Calculated properties

formula & symmetry & case & method & WF [eV] \\
\hline
tetragonal Ni₅GeP & P4/mmm & (001) surface plane, NM calculation & GGA-PBEsol & 5.4 \\
rhombohedral Fe₂MgCu₃O₈ & R3̄m & (101̄1) surface plane, terminated by half a layer of Cu over Fe & r²SCAN & 5.2 \\
orthorhombic Al₂GaIr₂NiZr₃ & Amm2 & (010) surface plane, terminated by Al over ZrNiGa & r²SCAN & 4.1 \\
cubic InZnPd₂ & Fm3̄m & (110) surface plane, 6.7 Å thick film & GGA-PBEsol & 4.7 \\
orthorhombic PtRh₂Ge₃ & Pnma & (301) surface plane & r²SCAN & 5.0 \\
hexagonal Ni₁₂Ca₂P₇ & P6̄ & (101̄0) surface plane, terminated by NiP over Ni & r²SCAN & 4.9 \\
orthorhombic V₂Nb₄Si₅ & Ibam & (110) surface plane, terminated by Si over Si and Si & r²SCAN & 5.0 \\
cubic InIr₃B & Pm3̄m & (110) surface plane & r²SCAN & 4.8 \\
tetragonal Ru₂LaGeP & I4mm & (001) surface plane, terminated by half a layer of La over P & r²SCAN & 1.6 \\
Y4MgIrSi2 & I4/mcm & (100) surface & r²SCAN & 3.6 \\
half-Heusler ZnLiN & - & (311) surface plane, terminated by half a layer of Li over Zn & r²SCAN & 3.6 \\
cubic AlNi₂O₄ & Fd3̄m & (110) surface plane, terminated by half a layer of NiO₂ over NiAlO₂ & r²SCAN & 6.2 \\